Simulation summary

La2Ir4SnSb3 (P-4m2) by r2SCAN → interband ε2 (3 eV) 11, interband ε2 (5 eV) 8.0
Au3Zn2Al2 (C2/m) by r2SCAN → interband ε2 (0.5 eV) 42, interband ε2 (0.75 eV) 48, interband ε2 (1 eV) 35, interband ε2 (1.25 eV) 25, interband ε2 (1.5 eV) 20, interband ε2 (2 eV) 17
La4PtIn12 (Im-3m) by r2SCAN → interband ε2 (3 eV) 9.2, interband ε2 (5 eV) 8.5
K3Cu8Se6 (C2/m) by r2SCAN → interband ε2 (0.5 eV) 3.9, interband ε2 (0.75 eV) 1.4, interband ε2 (1 eV) 1.9, interband ε2 (1.25 eV) 1.6, interband ε2 (1.5 eV) 2.0, interband ε2 (2 eV) 3.2